DFT results

crystal  symmetry  theory  calculated E_g (direct) [eV]
CuMoO4  P21/c  HSE06  3.77
K6OBr2Cl2  C2/m  r2SCAN+rVV10  1.81
WOF4  I4/m  r2SCAN+U+rVV10  5.40
LiGaTi2O6  Cm  r²SCAN  2.87